Crystal & Space group & Functional & Remark & Net moment per formula unit [μB] \\
\hline
SnCdCuGeSiAs$_{5}$ & P1 & r²SCAN+rVV10 & - & 0.00 \\
TlAu$_{2}$P$_{2}$ & Cmcm & r²SCAN+rVV10 & - & 0.00 \\
CdVBr$_{4}$ & C2/m & r²SCAN+rVV10 & other calculations of this phase find no net moment & 3.0 \\
NbTiCa$_{2}$O$_{6}$ & P2$_{1}$/m & r²SCAN+U & - & 0.00 \\
PaGdSr$_{2}$O$_{6}$ & Fm$\bar{3}$m & r²SCAN & - & 0.00 \\
Ni$_{2}$CoMgN & P4/mmm & r²SCAN & another spin order may be lower & 1.9 \\
sulvanite-type copper niobium selenide & - & r²SCAN & - & 0.00 \\
Ni$_{4}$LaB & P6/mmm & r²SCAN & - & 0.00 \\
chalcopyrite copper gallium ditelluride & I$\bar{4}$2d & HSE & - & 0.00 \\
Bi$_{5}$La$_{8}$Te & I$\bar{4}$ & r²SCAN & - & 4.07 \\
SrRuO3 & I4/mcm & GGA-PBEsol & - & 1.62 \\
Ir$_{3}$OsCe$_{2}$Si$_{4}$ & P$\bar{4}$m2 & GGA-PBE & - & 1.15 \\